Calculated properties

Q: What does r2SCAN shifted to the HSE06 gap+SOC give for BaCaMgBi2 (Cmc21, orthorhombic)?
A: The theoretical onset energy in excess of the band gap E_g is 0.68 eV, the direct-transition absorption onset at α = 10 × 10⁴ cm⁻¹ is 1.62 eV, the α at 589 nm (direct transitions only) is 30 per μm and the maximum theoretical PV efficiency for a 0.5-micrometer-thick absorber (direct absorption only) is 0.7 %.

Task: estimate the r2SCAN+rVV10 shifted to the HSE06 gap result for C14H9Cu2N5S2 (P21, monoclinic).
Answer: theoretical onset energy in excess of the band gap E_g 0.22 eV, direct-transition absorption onset at α = 10 × 10⁴ cm⁻¹ 3.85 eV, α at 589 nm (direct transitions only) 0.00 per μm and maximum theoretical PV efficiency for a 0.5-micrometer-thick absorber (direct absorption only) 8.3 %

Q: What does r2SCAN+U shifted to the HSE06 gap give for Mn2O(BO3) (P21/c)?
A: The theoretical onset energy in excess of the band gap E_g is 0.00 eV, the direct-transition absorption onset at α = 10 × 10⁴ cm⁻¹ is 2.63 eV, the α at 589 nm (direct transitions only) is 0.00 per μm and the maximum theoretical PV efficiency for a 0.5-micrometer-thick absorber (direct absorption only) is 12.1 %.

Task: estimate the r2SCAN+rVV10 shifted to the HSE06 gap result for La2OTe2 (Ibam).
Answer: theoretical onset energy in excess of the band gap E_g 1.11 eV, direct-transition absorption onset at α = 10 × 10⁴ cm⁻¹ 3.02 eV, α at 589 nm (direct transitions only) 1.4 per μm and maximum theoretical PV efficiency for a 0.5-micrometer-thick absorber (direct absorption only) 11.2 %

Task: estimate the r2SCAN+rVV10 shifted to the HSE06 gap result for Rb2HgSnBr6 (R-3, rhombohedral).
Answer: theoretical onset energy in excess of the band gap E_g 0.79 eV, direct-transition absorption onset at α = 10 × 10⁴ cm⁻¹ 1.84 eV, α at 589 nm (direct transitions only) 37 per μm and maximum theoretical PV efficiency for a 0.5-micrometer-thick absorber (direct absorption only) 12.6 %

Task: estimate the r2SCAN+rVV10 shifted to the HSE06 gap result for RuBrF3 (Cmmm, orthorhombic).
Answer: theoretical onset energy in excess of the band gap E_g 0.05 eV, direct-transition absorption onset at α = 10 × 10⁴ cm⁻¹ 3.12 eV, α at 589 nm (direct transitions only) 0.00 per μm and maximum theoretical PV efficiency for a 0.5-micrometer-thick absorber (direct absorption only) 7.4 %

Q: What does r2SCAN shifted to the HSE06 gap give for LiCe2ScS5 (Cmc21, orthorhombic)?
A: The theoretical onset energy in excess of the band gap E_g is 0.03 eV, the direct-transition absorption onset at α = 10 × 10⁴ cm⁻¹ is 3.53 eV, the α at 589 nm (direct transitions only) is 4.4 per μm and the maximum theoretical PV efficiency for a 0.5-micrometer-thick absorber (direct absorption only) is 28.7 %.

Q: What does r2SCAN+rVV10 shifted to the HSE06 gap give for LiTlPaSe3 (P21/m, monoclinic)?
A: The theoretical onset energy in excess of the band gap E_g is 0.12 eV, the direct-transition absorption onset at α = 10 × 10⁴ cm⁻¹ is 4.32 eV, the α at 589 nm (direct transitions only) is 0.00 per μm and the maximum theoretical PV efficiency for a 0.5-micrometer-thick absorber (direct absorption only) is 13.1 %.

Task: estimate the r2SCAN+rVV10 shifted to the HSE06 gap result for YS2Br2 (P-1).
Answer: theoretical onset energy in excess of the band gap E_g 0.05 eV, direct-transition absorption onset at α = 10 × 10⁴ cm⁻¹ 3.21 eV, α at 589 nm (direct transitions only) 0.00 per μm and maximum theoretical PV efficiency for a 0.5-micrometer-thick absorber (direct absorption only) 8.4 %

Task: estimate the r2SCAN+rVV10 shifted to the HSE06 gap result for Eu2SBr2 (R-3m).
Answer: theoretical onset energy in excess of the band gap E_g 0.18 eV, direct-transition absorption onset at α = 10 × 10⁴ cm⁻¹ 1.94 eV, α at 589 nm (direct transitions only) 34 per μm and maximum theoretical PV efficiency for a 0.5-micrometer-thick absorber (direct absorption only) 21.5 %

Q: What does r2SCAN+U shifted to the HSE06 gap give for YCrO4 (P21/c)?
A: The theoretical onset energy in excess of the band gap E_g is 0.08 eV, the direct-transition absorption onset at α = 10 × 10⁴ cm⁻¹ is 2.57 eV, the α at 589 nm (direct transitions only) is 0.00 per μm and the maximum theoretical PV efficiency for a 0.5-micrometer-thick absorber (direct absorption only) is 12.3 %.

Task: estimate the r2SCAN+rVV10 shifted to the HSE06 gap result for V2MoO8 (Cmm2, orthorhombic).
Answer: theoretical onset energy in excess of the band gap E_g 0.93 eV, direct-transition absorption onset at α = 10 × 10⁴ cm⁻¹ 3.56 eV, α at 589 nm (direct transitions only) 0.00 per μm and maximum theoretical PV efficiency for a 0.5-micrometer-thick absorber (direct absorption only) 3.2 %

Task: estimate the r2SCAN shifted to the HSE06 gap+SOC result for Ba2PoF2 (I4/mmm, tetragonal).
Answer: theoretical onset energy in excess of the band gap E_g 0.21 eV, direct-transition absorption onset at α = 10 × 10⁴ cm⁻¹ 3.27 eV, α at 589 nm (direct transitions only) 0.00 per μm and maximum theoretical PV efficiency for a 0.5-micrometer-thick absorber (direct absorption only) 13.6 %

Q: What does r2SCAN shifted to the HSE06 gap give for Cu2MgGeSe4 (I-42m, tetragonal)?
A: The theoretical onset energy in excess of the band gap E_g is 0.03 eV, the direct-transition absorption onset at α = 10 × 10⁴ cm⁻¹ is 2.04 eV, the α at 589 nm (direct transitions only) is 12 per μm and the maximum theoretical PV efficiency for a 0.5-micrometer-thick absorber (direct absorption only) is 31.8 %.

Q: What does r2SCAN+rVV10 shifted to the HSE06 gap give for rhombohedral CsGeCl3 (R3m, rhombohedral)?
A: The theoretical onset energy in excess of the band gap E_g is 0.02 eV, the direct-transition absorption onset at α = 10 × 10⁴ cm⁻¹ is 3.15 eV, the α at 589 nm (direct transitions only) is 0.00 per μm and the maximum theoretical PV efficiency for a 0.5-micrometer-thick absorber (direct absorption only) is 13.1 %.

Task: estimate the r2SCAN shifted to the HSE06 gap result for OsGa3 (P42/mnm).
Answer: theoretical onset energy in excess of the band gap E_g 0.40 eV, direct-transition absorption onset at α = 10 × 10⁴ cm⁻¹ 1.99 eV, α at 589 nm (direct transitions only) 19 per μm and maximum theoretical PV efficiency for a 0.5-micrometer-thick absorber (direct absorption only) 21.4 %

Task: estimate the r2SCAN+rVV10 shifted to the HSE06 gap result for MnSiS4 (C2/m, monoclinic).
Answer: theoretical onset energy in excess of the band gap E_g 0.47 eV, direct-transition absorption onset at α = 10 × 10⁴ cm⁻¹ 2.05 eV, α at 589 nm (direct transitions only) 14 per μm and maximum theoretical PV efficiency for a 0.5-micrometer-thick absorber (direct absorption only) 19.2 %

Task: estimate the r2SCAN+rVV10 shifted to the HSE06 gap result for C28H22CuN4O6 (P-1).
Answer: theoretical onset energy in excess of the band gap E_g 0.28 eV, direct-transition absorption onset at α = 10 × 10⁴ cm⁻¹ 2.93 eV, α at 589 nm (direct transitions only) 0.00 per μm and maximum theoretical PV efficiency for a 0.5-micrometer-thick absorber (direct absorption only) 6.8 %

Q: What does r2SCAN+U shifted to the HSE06 gap give for Sr2Ti13O22 (C2, monoclinic)?
A: The theoretical onset energy in excess of the band gap E_g is 0.11 eV, the direct-transition absorption onset at α = 10 × 10⁴ cm⁻¹ is 1.88 eV, the α at 589 nm (direct transitions only) is 31 per μm and the maximum theoretical PV efficiency for a 0.5-micrometer-thick absorber (direct absorption only) is 26.8 %.

Q: What does r2SCAN shifted to the HSE06 gap give for LiCa2NpN4 (I4/mmm, tetragonal)?
A: The theoretical onset energy in excess of the band gap E_g is 0.36 eV, the direct-transition absorption onset at α = 10 × 10⁴ cm⁻¹ is 1.62 eV, the α at 589 nm (direct transitions only) is 13 per μm and the maximum theoretical PV efficiency for a 0.5-micrometer-thick absorber (direct absorption only) is 22.7 %.

Task: estimate the r2SCAN+rVV10 shifted to the HSE06 gap result for Pb2TeI2 (P-3m1, trigonal).
Answer: theoretical onset energy in excess of the band gap E_g 0.40 eV, direct-transition absorption onset at α = 10 × 10⁴ cm⁻¹ 2.74 eV, α at 589 nm (direct transitions only) 0.21 per μm and maximum theoretical PV efficiency for a 0.5-micrometer-thick absorber (direct absorption only) 14.1 %

Q: What does r2SCAN+rVV10 shifted to the HSE06 gap give for Rb2AuSb (Cmcm, orthorhombic)?
A: The theoretical onset energy in excess of the band gap E_g is 0.41 eV, the direct-transition absorption onset at α = 10 × 10⁴ cm⁻¹ is 2.32 eV, the α at 589 nm (direct transitions only) is 1.2 per μm and the maximum theoretical PV efficiency for a 0.5-micrometer-thick absorber (direct absorption only) is 21.1 %.

Task: estimate the r2SCAN+U shifted to the HSE06 gap result for CdSnVF6 (P-31c).
Answer: theoretical onset energy in excess of the band gap E_g 0.39 eV, direct-transition absorption onset at α = 10 × 10⁴ cm⁻¹ 5.04 eV, α at 589 nm (direct transitions only) 0.00 per μm and maximum theoretical PV efficiency for a 0.5-micrometer-thick absorber (direct absorption only) 9.3 %

Task: estimate the r2SCAN shifted to the HSE06 gap result for NaNbSeS (P63mc).
Answer: theoretical onset energy in excess of the band gap E_g 0.62 eV, direct-transition absorption onset at α = 10 × 10⁴ cm⁻¹ 1.67 eV, α at 589 nm (direct transitions only) 32 per μm and maximum theoretical PV efficiency for a 0.5-micrometer-thick absorber (direct absorption only) 16.0 %

Task: estimate the r2SCAN+rVV10 shifted to the HSE06 gap result for (C4N2S6F4)(AsF6)2 (P-1, triclinic).
Answer: theoretical onset energy in excess of the band gap E_g 0.00 eV, direct-transition absorption onset at α = 10 × 10⁴ cm⁻¹ 1.25 eV, α at 589 nm (direct transitions only) 0.00 per μm and maximum theoretical PV efficiency for a 0.5-micrometer-thick absorber (direct absorption only) 15.7 %

Q: What does r2SCAN+rVV10 shifted to the HSE06 gap give for AgScSnTe3 (Cmcm)?
A: The theoretical onset energy in excess of the band gap E_g is 0.98 eV, the direct-transition absorption onset at α = 10 × 10⁴ cm⁻¹ is 1.64 eV, the α at 589 nm (direct transitions only) is 48 per μm and the maximum theoretical PV efficiency for a 0.5-micrometer-thick absorber (direct absorption only) is 5.9 %.

Task: estimate the r2SCAN shifted to the HSE06 gap result for CaLa2Ta2N6 (I4/mmm, tetragonal).
Answer: theoretical onset energy in excess of the band gap E_g 0.80 eV, α at 589 nm (direct transitions only) 9.4 per μm and maximum theoretical PV efficiency for a 0.5-micrometer-thick absorber (direct absorption only) 12.3 %

Q: What does r2SCAN+U shifted to the HSE06 gap give for Li5Mn2Fe3O10 (P-1, triclinic)?
A: The theoretical onset energy in excess of the band gap E_g is 0.14 eV, the direct-transition absorption onset at α = 10 × 10⁴ cm⁻¹ is 3.88 eV, the α at 589 nm (direct transitions only) is 0.00 per μm and the maximum theoretical PV efficiency for a 0.5-micrometer-thick absorber (direct absorption only) is 7.1 %.

Task: estimate the r2SCAN+rVV10 shifted to the HSE06 gap result for C12H12N2O3 (P-1, triclinic).
Answer: theoretical onset energy in excess of the band gap E_g 0.06 eV, direct-transition absorption onset at α = 10 × 10⁴ cm⁻¹ 3.94 eV, α at 589 nm (direct transitions only) 0.00 per μm and maximum theoretical PV efficiency for a 0.5-micrometer-thick absorber (direct absorption only) 6.2 %

Task: estimate the r2SCAN+rVV10 shifted to the HSE06 gap result for ordered Ga0.2Al0.8Sb (Imm2, orthorhombic).
Answer: theoretical onset energy in excess of the band gap E_g 0.30 eV, direct-transition absorption onset at α = 10 × 10⁴ cm⁻¹ 2.54 eV, α at 589 nm (direct transitions only) 1.9 per μm and maximum theoretical PV efficiency for a 0.5-micrometer-thick absorber (direct absorption only) 19.3 %

Task: estimate the r2SCAN+rVV10 shifted to the HSE06 gap result for KAs2Se4 (P-1, triclinic).
Answer: theoretical onset energy in excess of the band gap E_g 0.38 eV, direct-transition absorption onset at α = 10 × 10⁴ cm⁻¹ 2.30 eV, α at 589 nm (direct transitions only) 0.00 per μm and maximum theoretical PV efficiency for a 0.5-micrometer-thick absorber (direct absorption only) 15.2 %

Task: estimate the r2SCAN shifted to the HSE06 gap result for Ba2(TeO2)(TeO3) (Pm, monoclinic).
Answer: theoretical onset energy in excess of the band gap E_g 1.19 eV, direct-transition absorption onset at α = 10 × 10⁴ cm⁻¹ 4.21 eV, α at 589 nm (direct transitions only) 0.15 per μm and maximum theoretical PV efficiency for a 0.5-micrometer-thick absorber (direct absorption only) 6.5 %